First-principles data

Task: estimate the r2SCAN meta-GGA result for Ba₂Pd₃PtSn₄ [#115].
Answer: ε1 at 633 nm -8.4 and dielectric loss factor ε″ at 633 nm wavelength 12

Task: estimate the r2SCAN meta-GGA result for W₂Rh₉Ga [#123].
Answer: ε1 at 633 nm 9.4 and dielectric loss factor ε″ at 633 nm wavelength 45

Q: What does r2SCAN meta-GGA give for Er2Ni2In [P4/mbm]?
A: The ε1 at 633 nm is -3.8 and the dielectric loss factor ε″ at 633 nm wavelength is 18.

Q: What does r2SCAN meta-GGA give for Nb₂O₃F₃ [#166]?
A: The ε1 at 633 nm is 0.55 and the dielectric loss factor ε″ at 633 nm wavelength is 0.17.

Q: What does r2SCAN meta-GGA give for Ta4AlC2S [P-6m2]?
A: The ε1 at 633 nm is -2.9 and the dielectric loss factor ε″ at 633 nm wavelength is 20.

Task: estimate the r2SCAN meta-GGA result for NiRhZnGe [#119].
Answer: ε1 at 633 nm 1.3 and dielectric loss factor ε″ at 633 nm wavelength 15

Q: What does r2SCAN meta-GGA give for Ba2Pt5Cu5 [Pmmm]?
A: The ε1 at 633 nm is 0.90 and the dielectric loss factor ε″ at 633 nm wavelength is 28.

Task: estimate the r2SCAN meta-GGA result for Sc10PdAg3 [P63/mmc].
Answer: ε1 at 633 nm -2.3 and dielectric loss factor ε″ at 633 nm wavelength 19

Q: What does r2SCAN meta-GGA give for RhPd4Pt5 [P4/mmm]?
A: The ε1 at 633 nm is -23 and the dielectric loss factor ε″ at 633 nm wavelength is 22.

Q: What does r2SCAN meta-GGA give for Zr₂PdAu [#123]?
A: The ε1 at 633 nm is -12 and the dielectric loss factor ε″ at 633 nm wavelength is 9.0.

Q: What does r2SCAN meta-GGA give for ZrSnGe [#63]?
A: The ε1 at 633 nm is 12 and the dielectric loss factor ε″ at 633 nm wavelength is 30.

Q: What does r2SCAN meta-GGA give for Ca₂Au₃Zn₄Al [#115]?
A: The ε1 at 633 nm is -17 and the dielectric loss factor ε″ at 633 nm wavelength is 15.

Q: What does r2SCAN meta-GGA give for Ta₅Ni₄As₄ [#87]?
A: The ε1 at 633 nm is 5.2 and the dielectric loss factor ε″ at 633 nm wavelength is 22.

Task: estimate the r2SCAN meta-GGA result for LaYIn2 [Fm-3m].
Answer: ε1 at 633 nm -6.6 and dielectric loss factor ε″ at 633 nm wavelength 24

Q: What does r²SCAN+rVV10 give for Sr₂InBi₄ [#139]?
A: The ε1 at 633 nm is -12 and the dielectric loss factor ε″ at 633 nm wavelength is 12.

Task: estimate the r2SCAN meta-GGA result for La2RhIr3Sn4 [P-4m2].
Answer: ε1 at 633 nm 1.0 and dielectric loss factor ε″ at 633 nm wavelength 15

Q: What does r2SCAN meta-GGA give for Sc₈GeP₃Te₄ [#166]?
A: The ε1 at 633 nm is 6.3 and the dielectric loss factor ε″ at 633 nm wavelength is 11.

Task: estimate the r2SCAN meta-GGA result for Y2MgS3 [I4/mmm].
Answer: ε1 at 633 nm 2.9 and dielectric loss factor ε″ at 633 nm wavelength 3.0

Q: What does r2SCAN meta-GGA give for Sc₃PtC [#221]?
A: The ε1 at 633 nm is 3.4 and the dielectric loss factor ε″ at 633 nm wavelength is 15.

Q: What does r2SCAN meta-GGA give for Ca₃ZnIn₃Ge₂ [#189]?
A: The ε1 at 633 nm is 0.32 and the dielectric loss factor ε″ at 633 nm wavelength is 34.

Q: What does r2SCAN meta-GGA give for Ta3Nb2W3 [Immm]?
A: The ε1 at 633 nm is -1.7 and the dielectric loss factor ε″ at 633 nm wavelength is 22.

Q: What does r2SCAN meta-GGA give for CoGaGe [#129]?
A: The ε1 at 633 nm is 11 and the dielectric loss factor ε″ at 633 nm wavelength is 14.

Task: estimate the r2SCAN meta-GGA result for ZrTa₁₄W [#65].
Answer: ε1 at 633 nm -4.5 and dielectric loss factor ε″ at 633 nm wavelength 7.6

Task: estimate the r2SCAN meta-GGA result for BaSrPtAg [#216].
Answer: ε1 at 633 nm 4.3 and dielectric loss factor ε″ at 633 nm wavelength 18

Q: What does r2SCAN meta-GGA give for LaPdZn₃ [#194]?
A: The ε1 at 633 nm is -7.4 and the dielectric loss factor ε″ at 633 nm wavelength is 19.

Q: What does r²SCAN+rVV10 give for La5CoBi2 [Pbam]?
A: The ε1 at 633 nm is 5.6 and the dielectric loss factor ε″ at 633 nm wavelength is 15.

Q: What does r2SCAN meta-GGA give for PdGa2 [Cmce]?
A: The ε1 at 633 nm is -11 and the dielectric loss factor ε″ at 633 nm wavelength is 13.

Q: What does r2SCAN meta-GGA give for Ag₆S₂F [#12]?
A: The ε1 at 633 nm is 8.6 and the dielectric loss factor ε″ at 633 nm wavelength is 6.9.

Q: What does r2SCAN meta-GGA give for HfAgSi [#187]?
A: The ε1 at 633 nm is 3.7 and the dielectric loss factor ε″ at 633 nm wavelength is 22.

Q: What does r²SCAN+rVV10 give for La₄YSe₅ [#87]?
A: The ε1 at 633 nm is -1.9 and the dielectric loss factor ε″ at 633 nm wavelength is 2.6.

Q: What does r2SCAN meta-GGA give for La₃Ni₂Sn₂ [#71]?
A: The ε1 at 633 nm is 1.9 and the dielectric loss factor ε″ at 633 nm wavelength is 14.

Task: estimate the r2SCAN meta-GGA result for Ni₂Cu₈Zn [#12].
Answer: ε1 at 633 nm -11 and dielectric loss factor ε″ at 633 nm wavelength 16